Computed values

1. FeLiNi2O4 [I4/mmm]: r2SCAN meta-GGA cell volume V (Z = 2) 141.4 Å³